First-principles data

r2SCAN+rVV10 with HSE06 band edges run on InAs, As-site Sb, at the allowed chemical potentials that minimize its formation energy finished: formation energy with the Fermi level at midgap = 0.18 eV